First-principles data

| compound | space group | system | theory | result |
|---|---|---|---|---|
| tetragonal V6Ga2N | #139 | - | r2SCAN | modulus of rigidity 81.6 GPa; E 212 GPa; Poisson's ratio (μ) 0.30; D_calc 6.66 g/cc; bulk modulus B 176 GPa; universal elastic anisotropy index 1.7 |
| monoclinic SbTeI (antimony telluroiodide) | #12 | at 600 kelvin | r²SCAN+rVV10 | median free path ℓ of the phonons that carry heat 5.3 nm; median vg of heat-carrying phonons 1.3 km/s; median τ of heat-carrying phonons 4.2 ps |
| NaLiSi2O5·2H2O | C2/c | - | r2SCAN | electron–LO-phonon coupling constant αe 2.57; electron-polaron binding energy Eb 189 meV; polaron mass for electrons 0.87 m₀; hole Fröhlich coupling constant 7.42; averaged LO-phonon energy ELO 71 meV |
| NaCl-type ytterbium arsenide | - | - | r2SCAN | unscreened intraband plasma energy 3.50 eV; percentage of solar radiation absorbed by an opaque slab 55 %; daylight transmittance of a 10 nm film 55 %; interband ε2 averaged over 800–2500 nm 16 |
| rhombohedral Ga2Al3As4Sb | #160 | - | PET-OMat-S (machine-learned potential) | lowest Γ-point phonon frequency excluding acoustic modes (imaginary reported as negative) 40.64 cm⁻¹; average lattice thermal conductivity at room temperature 23.12 W/m-K; lattice thermal conductivity perpendicular to the c axis at room temperature 26.80 W/m-K; lattice thermal conductivity κL along c at room temperature 15.77 W/m-K; isotropic average of the lattice thermal conductivity tensor at room temperature in the absence of isotopic disorder 23.41 W/m-K |
| LiFeW2O8 | C2/c | - | r²SCAN+U | stiffness coefficient c46 -9.7 GPa |
| InGaAs2(001) [zincblende (100)] on SnO(001) | - | - | r²SCAN+rVV10 with HSE06 band edges | ΔEv (InGaAs2 relative to SnO) 0.0360 eV; ΔEc (InGaAs2 relative to SnO) 0.353 eV |
| C22H12N6NiS4 | P-1 | - | r²SCAN+rVV10 | E_hull 278 meV/atom; cohesive energy 5.31 eV per atom; D_calc 1.72 g/cc |
| tetragonal MnPtCu2 | #123 | - | r2SCAN | heat of formation -0.33 eV per atom |
| tetragonal MnGa2O4 (manganese gallate) | #82 | - | r²SCAN+U | site-averaged Mn spin moment (incl. induced contributions) 5 μ_B |
| tetragonal Ra2Cu2CmNbO8 | #123 | - | r2SCAN | E_hull 18 meV/atom; cohesive energy 5.62 eV per atom; D_calc 8.94 g/cc; net magnetic moment 0.00 μB per formula unit; E_form (SOC) -2.493 eV per atom |
| cubic Ca2AuSn | #225 | - | r2SCAN | shortest Ca–Au distance 3.23 Å; shortest Ca–Sn distance 3.23 Å |